Calculated properties

When trigonal Nb2Ru(10-10) in P-3m1 (7.8 Å thick film) is calculated with PET-OMat-S (machine-learned potential), the specific surface energy is 2.44 J/m^2.

When Ni(110) (Ni-terminated, with Ni beneath) is calculated with r²SCAN, the specific surface energy is 2.55 J/m^2. In experiments on Ni (Fm-3m), the mean surface energy is 1.94 J/m² (at melting point, in vacuum, zero creep).

We ran r2SCAN+rVV10 on the (31-1) surface of Li2LuYTe4 in P2/m and found that its specific surface energy is 0.46 J/m^2.

We ran r²SCAN on the (001) surface of YAgSb2 in P4/nmm (ending in half a plane of Sb over Y) and found that its specific surface energy is 0.70 J/m^2.

We ran vdW-DF-cx on orthorhombic SrZrSe3(010) in Pnma (5.9 Å thick film) (remark: doubtful: it includes the strain energy of another functional's geometry) and found that its specific surface energy is 0.92 J/m^2.

When orthorhombic ordered Mg0.5Zn0.5Ga(211) in Pnma is calculated with r²SCAN, the specific surface energy is 0.67 J/m^2.

When orthorhombic ordered MgTe0.75S0.25(010) in Pmm2 is calculated with r2SCAN+rVV10, the specific surface energy is 0.49 J/m^2.

When tetragonal Ti4Fe(100) in I4/m (14.1 Å thick film) is calculated with LDA (remark: doubtful: it includes the strain energy of another functional's geometry), the specific surface energy is 2.46 J/m^2.

We ran r2SCAN+U on tetragonal Mg14ZnMnO16(100) in P4/mmm and found that its specific surface energy is 1.01 J/m^2.

When monoclinic SbAsTe3(201) in C2/m is calculated with r2SCAN+rVV10, the specific surface energy is 0.24 J/m^2.

When the (100) surface of VWO4 in Cmmm (ending in O over VWO2) is calculated with r²SCAN, the specific surface energy is 1.01 J/m^2.

We ran r²SCAN on the (111) surface of V4MoMn in P4/mmm and found that its specific surface energy is 2.71 J/m^2.